Q: What does rMS-RPBEl give for BaAg2PtAu in I4mm?
A: The volume is 23.3 Å³ per atom.

Task: estimate the mBEEF result for trigonal Si₆Ge₅C in P31m.
Answer: volume 18.8 Å³ per atom

Task: estimate the hybrid DFT (HSE06) result for monoclinic Zn₅In₂Te₄Se₄ in C2.
Answer: volume 28.3 Å³ per atom

Q: What does BEEF-vdW give for hexagonal intermetallic YCdAl in P6₃/mmc?
A: The volume is 23.1 Å³ per atom.

Task: estimate the DFT (LDA) result for tetragonal intermetallic Ta₂MoZn in P4/mmm.
Answer: volume 15.7 Å³ per atom

Task: estimate the DFT (r2SCAN) result for hexagonal thallium osmium fluoride (Tl₃OsF₈) in P6₃mc.
Answer: volume 17.9 Å³ per atom

Task: estimate the vdW-DF3-opt1 result for tetragonal lead gallium aluminum sulfide (PbGaAlS₄) in P4/nbm.
Answer: volume 22.8 Å³ per atom

Task: estimate the mBEEF result for trigonal KMgTeI in P3m1.
Answer: volume 38.7 Å³ per atom

Task: estimate the DFT (r2SCAN) result for Mn6Si2B in P-62m.
Answer: volume 11.2 Å³ per atom

Task: estimate the DFT (r2SCAN) result for monoclinic intermetallic CoRu₈ in C2/m.
Answer: volume 13.2 Å³ per atom

Task: estimate the DFT (r2SCAN) result for Ca2TcO4 in I4/mmm.
Answer: volume 12.6 Å³ per atom

Q: What does DFT-PBEsol give for monoclinic calcium magnesium selenide (CaMg₃Se₄) in Cm (-3.6% axial strain in the [010] direction)?
A: The volume is 27.8 Å³ per atom.

Task: estimate the DFT (r2SCAN) result for orthorhombic intermetallic Er₃Ag₃Ga₈ in Immm.
Answer: volume 18.4 Å³ per atom

Q: What does DFT (r2SCAN) give for monoclinic intermetallic BaSr₃Ag in Cm?
A: The volume is 48.1 Å³ per atom.

Task: estimate the r2SCAN+U result for orthorhombic barium cobalt fluoride (Ba₂CoF₆) in Cmce.
Answer: volume 16.8 Å³ per atom

Task: estimate the DFT (r2SCAN) result for orthorhombic intermetallic Dy₃Ga₅ in Pnma.
Answer: volume 20.8 Å³ per atom

Task: estimate the DFT (r2SCAN) result for SrU2S5 in P21/c.
Answer: volume 23.0 Å³ per atom

Task: estimate the DFT (r2SCAN) result for hexagonal intermetallic HoMn₆Sn₆ in P6/mmm.
Answer: volume 19.2 Å³ per atom

Q: What does PBEsol+D3(BJ) give for trigonal AlSiP in P3m1 (-3% (0001) biaxial strain)?
A: The volume is 19.2 Å³ per atom.

Task: estimate the DFT (r2SCAN) result for Fr3LiPb4 in Cmcm.
Answer: volume 44.8 Å³ per atom

Task: estimate the MACE-MPA-0 (machine-learned potential) result for tetragonal intermetallic V₃Fe₄ in I4/mmm.
Answer: volume 12.2 Å³ per atom

Q: What does r2SCAN+rVV10 give for CS2 in Cmce?
A: The volume is 25.2 Å³ per atom.

Q: What does DFT (r2SCAN) give for rhombohedral calcium tantalum oxide (Ca₃TaO₆) in R3̄?
A: The volume is 14.3 Å³ per atom.

Task: estimate the DFT (r2SCAN) result for orthorhombic intermetallic Sc₂Cu₄Be₃ in Fmmm.
Answer: volume 12.5 Å³ per atom